Compound & Space group & Functional & net spin moment [Bohr magnetons per atom] \\
\hline
Cs2 Mg1 Pd2 Se4 & #69 & HSEsol & 0.0 \\